Computed values

NaTlNiF6 (P-31c) | r²SCAN+U | principal component of the electric field gradient at the sodium site 0.27 ×10²¹ V/m² | EFG asymmetry parameter η at the Na site 0.00 | abs(CQ) for Na 0.673 MHz | highest-frequency Na NQR line 0.336 MHz | principal component of the electric field gradient at the thallium site 15.4 ×10²¹ V/m² | EFG asymmetry parameter η at the Tl site 0.00
tetragonal Ta3Si (I-4) | r²SCAN | CIE 1976 lightness 78 | CIE a* 1 | b* (CIELAB color) 2 | C*ab 2
NbV2Te6 (C2/m) | r²SCAN+rVV10 | log-log slope of magnetic moment versus volume 0.34 | bulk modulus B 29.4 GPa
SbSe2 (P-3m1), sheet, 3 layers | r²SCAN+rVV10 | cleavage energy 0.33 J/m^2
ScTa4S8 (P63/mmc) | r²SCAN (remark: metallic, and in good metals electrons carry most of the heat) | B/G 1.48 | longitudinal sound velocity 4.90 km s⁻¹ | shear wave velocity 2.92 km s⁻¹ | average elastic wave velocity vm 3.24 km s⁻¹ | TD 360 K | minimum lattice thermal conductivity 0.84 W m⁻¹ K⁻¹
monoclinic Ba3CoO6 (C2/m) | r²SCAN | total magnetic moment per atom 0.30 μ_B/atom
LiPu3Cl8 (R-3m) | r²SCAN+rVV10 | distance between the nearest lithium and chlorine atoms 2.86 angstrom | distance between the nearest plutonium and chlorine atoms 2.89 angstrom
orthorhombic C3H6MnN4O4 (Pca2_1) | r²SCAN+rVV10 | heat of formation -0.64 eV per atom